We ran r²SCAN+rVV10 on Rb<sub>2</sub>Pb<sub>2</sub>Se<sub>3</sub> [C2/c, no. 15] and found that its unit cell volume (28 atoms) is 956.8 Å³.

We ran PET-OMat-S (machine-learned potential) on AgCdSb [F-43m, no. 216] and found that its unit cell volume is 298.1 Å³ and its number of formula units Z is 4.

We ran PBEsol on AuCuSn<sub>2</sub> [P-3m1, no. 164] and found that its unit cell volume (4 atoms) is 81.23 Å³.

We ran PBEsol on Sr2AuP [R-3m] and found that its unit cell volume (hexagonal axes) is 360.6 Å³ and its number of atoms in the cell is 12.

We ran r2SCAN on La<sub>2</sub>Rh<sub>2</sub>SiGeN<sub>2</sub> [Imma, no. 74] and found that its unit cell volume is 539.8 Å³ and its number of formula units Z is 4.

When W<sub>2</sub>NbCN<sub>2</sub> [Pm, no. 6] is calculated with MACE-MPA-0 (machine-learned potential), the unit cell volume (6 atoms) is 66.99 Å³.

When inverse spinel MgGa<sub>2</sub>O<sub>4</sub> [Imma, no. 74] is calculated with GFN1-xTB (tight binding), the unit cell volume (Z = 4) is 297.1 Å³.

When Cs<sub>2</sub>LaBiTe<sub>4</sub> [P2/m, no. 10] is calculated with PET-MAD-S 1.6 (machine-learned potential), the unit cell volume is 338.0 Å³ and the number of formula units Z is 1.

When HfIrSi<sub>2</sub> [Pmn2<sub>1</sub>, no. 31] is calculated with PET-OMat-S (machine-learned potential), the unit cell volume (Z = 2) is 122.4 Å³ and the volume per atom is 15.30 Å³.

When MgHfSn [P6<sub>3</sub>/mmc, no. 194] is calculated with r2SCAN, the unit cell volume (6 atoms) is 126.7 Å³ and the volume per atom is 21.11 Å³.

When B5N3As2 [Cm] is calculated with MACE-MPA-0 (machine-learned potential) (remark: doubtful: it relaxed to a cell whose proportions differ from the given one's by over 8%), the unit cell volume (Z = 2) is 175.0 Å³.

We ran HSE06 on Cd<sub>4</sub>BeS<sub>5</sub> [I-4, no. 82] and found that its unit cell volume (20 atoms) is 453.6 Å³.

When Ag<sub>2</sub>ZnSiSSe<sub>3</sub> [Cc, no. 9] is calculated with PET-OMAD-S (machine-learned potential), the unit cell volume is 724.7 Å³ and the number of atoms in the cell is 32.

We ran RPBE on Ruddlesden–Popper Sr3Ti2O7 [I4/mmm] and found that its unit cell volume is 325.9 Å³ and its number of formula units Z is 2.

We ran r2SCAN on Co<sub>3</sub>RuB<sub>5</sub> [I4<sub>1</sub>/amd, no. 141] and found that its unit cell volume is 571.7 Å³ and its number of atoms in the cell is 72.

We ran r2SCAN on Sc<sub>3</sub>SiCP<sub>2</sub>N [Pm, no. 6] and found that its unit cell volume is 125.7 Å³ and its number of atoms in the cell is 8.